Task: estimate the r²SCAN result for the (111) facet of orthorhombic Rh3Ru2FeSc2B2 (Pbam, No. 55).
Answer: surface energy γ 2.57 J/m2

Q: What does r²SCAN give for the (101) facet of tetragonal MgCu2GeSe4 (I-42m, No. 121) (outermost layer a half-occupied layer of Mg, subsurface Se)?
A: The surface energy γ is 0.55 J/m2.

Q: What does r²SCAN give for monoclinic CuTi2O10P2 (P21/c, No. 14)?
A: The on-site magnetic moment m_Cu is 0.70 μB.

Task: estimate the r2SCAN+U result for CoFe2V3(PO4)6 (P1).
Answer: single-crystal elastic constant C11 192 GPa, single-crystal elastic constant C12 119 GPa, single-crystal elastic constant C13 110 GPa, single-crystal elastic constant C22 196 GPa, single-crystal elastic constant C23 101 GPa and single-crystal elastic constant C33 212 GPa

Q: What does r2SCANh give for GeSb4Se4 (P-3m1)?
A: The net magnetic moment μ is 0.00 μB/atom.

Q: What does PBEsol give for cubic PtAl (Pm-3m, No. 221) (on the lattice of ScPt)?
A: The nearest-neighbor distance averaged over all atoms is 2.823 Å and the Al-site bond length averaged over the 8 nearest neighbours is 2.823 Å.

Q: What does PBEsol give for tetragonal MgAu3 (I4/mmm, No. 139)?
A: The incompressibility is 135 GPa.

Q: What does r²SCAN give for orthorhombic ScMnTlSe3 (Cmcm, No. 63)?
A: The AFM–PM transition temperature TN is 153 K, the mean-field critical temperature is 332 K, the Weiss temperature θW is -436 K, the total magnon bandwidth W_mag is 41 meV and the highest magnon speed is 24 km s⁻¹.

Task: estimate the HSE06 result for the V_{Zn}–V_{Zn} center in zinc-blende ZnSe (remark: v_Zn–v_Zn(0) can rearrange into a lower defect; the host may rearrange around v_Zn–v_Zn(0); v_Zn–v_Zn can rearrange into a lower defect).
Answer: association energy (neutral defects, positive if bound) 1.40 eV

Q: What does r²SCAN give for V3Ru (Immm)?
A: The electric field gradient Vzz at Ru is 5.02 ×10²¹ V/m², the ruthenium electric field gradient (EFG) asymmetry parameter is 0.22, the Ru NQCC (absolute value) is 55.9 MHz and the highest nuclear quadrupole resonance frequency of ruthenium is 16.6 MHz.

Task: estimate the r2SCAN+rVV10 result for KCu2TaSe4 (Ama2).
Answer: shear elastic modulus 12 GPa and Young's modulus (Y) 32 GPa

Q: What does LDA give for the (110) facet of orthorhombic AuPdV (Imm2, No. 44)?
A: The surface energy γ is 1.88 J/m2.

Task: estimate the r2SCAN+rVV10 shifted to the HSE06 gap result for trigonal CeLi2Cl6 (P-31c, No. 163).
Answer: static refractive index n(0) 1.86, high-frequency dielectric constant 3.45, refractive index at 589 nm 1.93, static electronic birefringence 0.073, birefringence (λ = 589 nm) 0.090 and Abbe value 13

Task: estimate the HSE06 result for Sr18La2MgRu9O40 (C2/m).
Answer: calculated electronic band gap 0.00 eV

Task: estimate the r²SCAN result for monoclinic Ga3ZnIr2Ca2 (Cm, No. 8).
Answer: average atomic basin volume of calcium from Bader analysis 13.8 Å³, average atomic basin volume of iridium from Bader analysis 26.2 Å³, average atomic basin volume of zinc from Bader analysis 18.0 Å³ and average atomic basin volume of gallium from Bader analysis 18.7 Å³

Q: What does r2SCAN+rVV10 give for triclinic Sn2PbBaCl8 (P-1, No. 2)?
A: The first-neighbor distance r(Sn–Cl) is 2.59 Å, the first-neighbor distance r(Pb–Cl) is 2.88 Å and the first-neighbor distance r(Ba–Cl) is 3.04 Å.

Q: What does r2SCAN+rVV10 give for triclinic C6H8Li2O4 (P-1, No. 2)?
A: The effective mass of holes at an angle of 20° to [1−1−1] is 11 m0 and the effective mass of holes at 14° to the b-axis is 36 m0.

Q: What does LDA give for cubic Si (Ia-3, No. 206) (remark: without LO-TO splitting)?
A: The maximum zone-center phonon frequency (no LO-TO splitting) is 461 cm^-1.
Experiment gives Si (diamond, Fd-3m) a highest zone-centre phonon of 15.56 THz (Raman spectroscopy).

Task: estimate the SevenNet-0 (machine-learned potential) result for CuGeF6 (P-1).
Answer: incompressibility 26 GPa

Q: What does r²SCAN give for tetragonal NiHf4Ge (I422, No. 97)?
A: The Fermi-level DOS projected onto Hf 5d orbitals (per eV per Hf atom) is 1.38, the Fermi-level DOS projected onto Ni 3d orbitals (per eV per Ni atom) is 0.71, the Fermi-level DOS projected onto Ge 4s orbitals (per eV per Ge atom) is 0.010 and the Fermi-level DOS projected onto Ge 4p orbitals (per eV per Ge atom) is 0.28.

Q: What does r²SCAN give for orthorhombic Rh5RuSc6 (Cmmm, No. 65)?
A: The electric field gradient Vzz at Ru is -0.87 ×10²¹ V/m², the ruthenium electric field gradient (EFG) asymmetry parameter is 0.56, the Ru NQCC (absolute value) is 9.73 MHz and the highest nuclear quadrupole resonance frequency of ruthenium is 2.77 MHz.

Q: What does r2SCAN+rVV10 give for EuCd2I6 (R-3m) (remark: the magnetic order is undecided)?
A: The maximum magnetic moment on an individual atom is 6.90 μB, the net magnetization is 0.24 T and the energy by which FM order is favored over the best competing order is 0.0 meV per magnetic atom.

Q: What does r2SCAN with HSE06 band edges give for Sn_{Bi} in monoclinic Bi2TeO6 (P21/c, No. 14)?
A: The (+1/-1) transition level above the valence band is 2.51 eV and the (+1/-1) transition level below the conduction band is 2.40 eV.

Task: estimate the r2SCAN+rVV10 and r2SCAN result for SeO2 (P212121) (remark: signs depend on the cell's orientation).
Answer: piezoelectric modulus d14 4.2 pC/N, piezoelectric modulus d25 28.7 pC/N and piezoelectric modulus d36 51.6 pC/N